Calculated properties

formula & space group & functional & remark & total magnetic moment [μB per formula unit] \\
\hline
cubic CoHfRuSi & F$\bar{4}$3m, no. 216 & PBEsol & another spin order may be lower & 0.99 \\
triclinic HgNb$_{6}$S$_{14}$ & P1, no. 1 & r2SCAN+rVV10 & the magnetic order is undecided & 0.02 \\
CdCl2-type I$_{2}$Ni & R$\bar{3}$m, no. 166 & PBEsol & in its own antiferromagnetic order & 0.00 \\
orthorhombic F$_{2}$KLi & Pbca, no. 61 & r2SCAN+rVV10 & - & 0.00 \\
monoclinic BeCl$_{4}$Rb$_{2}$ & P2$_{1}$/m, no. 11 & PBE & - & 0.00 \\
MgMnVTe3 & R3m & r2SCAN+rVV10 & - & 2.00 \\
rock-salt OZr & - & r2SCAN+rVV10 & - & 0.00 \\
monoclinic CuO$_{8}$S$_{2}$Zn & P2$_{1}$/c, no. 14 & r²SCAN & - & 0.00 \\
rhombohedral AgFeOSe & R3m, no. 160 & PBE & another spin order may be lower & 3.66 \\
monoclinic Be$_{2}$In$_{2}$O$_{7}$Si$_{2}$ & Pc, no. 7 & r²SCAN & - & 0.00 \\
rhombohedral Ag$_{4}$Se$_{5}$Sn$_{3}$ & R3m, no. 160 & PBE & - & 0.00 \\
tetragonal FePt$_{3}$ & I4/mmm, no. 139 & r²SCAN & - & 4.30 \\
monoclinic As$_{24}$Sb$_{7}$Te$_{48}$V & Cm, no. 8 & r2SCAN+rVV10 & the magnetic order is undecided & 2.00 \\
AgTi2NbTe6 & C2/m & r²SCAN & the magnetic order is undecided & 1.99 \\
monoclinic CrFeP$_{4}$ & P2/m, no. 10 & r²SCAN & - & 0.00 \\
HfTiZrNbO$_{8}$ & P2 & LDA & - & 0.41 \\
TlYO & P4/nmm & r2SCAN+rVV10 & - & 0.00 \\
HgFeO2 & Fddd & r²SCAN & - & 0.00 \\
tetragonal CrF$_{7}$Fe & I4/m, no. 87 & r2SCAN+U+rVV10 & - & 0.00 \\
tetragonal Ag$_{2}$CsF$_{6}$ & P4/m, no. 83 & r²SCAN & - & 0.00 \\
monoclinic Ba$_{2}$F$_{8}$FeNi & Cm, no. 8 & PBEsol & another spin order may be lower & 6.0 \\
Li2Mo(PO4)2 & Cc & r2SCAN+U & - & 2.00 \\
trigonal AlCo$_{3}$Fe$_{2}$ & P$\bar{3}$m1, no. 164 & PBE & - & 9.75 \\
monoclinic F$_{5}$Li$_{2}$Mn & C2/c, no. 15 & r2SCAN+U & - & 0.00 \\
monoclinic As$_{4}$Ge$_{5}$P$_{25}$ & C2, no. 5 & r2SCAN+rVV10 & - & 0.00 \\
tetragonal CoPtY$_{2}$ & P4/mmm, no. 123 & v2-sregTM & another spin order may be lower & 0.73 \\
VPt3 & Pm-3m & PBEsol & doubtful & 1.25 \\
tetragonal CrRu$_{5}$Si$_{4}$ & P4/mmm, no. 123 & optB88-vdW & not the ground state & 2.10 \\
hexagonal BSn$_{3}$Zr$_{5}$ & P6$_{3}$/mcm, no. 193 & r²SCAN & - & 0.00 \\
AgMn16Cr7O32 & P-1 & HSE06 & the magnetic order is undecided & 3.00 \\
Cs3TlCl4 & R3m & r²SCAN & - & 0.00 \\
orthorhombic CaFeH$_{4}$ & Cmcm, no. 63 & PBEsol & the magnetic order is undecided & 0.27 \\